- fluorite TiO2 (Fm-3m): AM05 unit cell volume (12 atoms) 108.9 Å³, volume per atom 9.077 Å³
- orthorhombic Ag₃Cu₂NiPb₂ (Amm2): PBEsol cell volume (16 atoms) 273.7 Å³, volume per atom 17.11 Å³
- cubic SnCoGe (F-43m): PET-OMat-S (machine-learned potential) unit cell volume 209.3 Å³, number of atoms in the cell 12, volume per atom 17.44 Å³
- tetragonal Mg₄ScSe₅ (I4/mmm): PBEsol unit-cell volume 404.3 Å³, number of atoms in the cell 20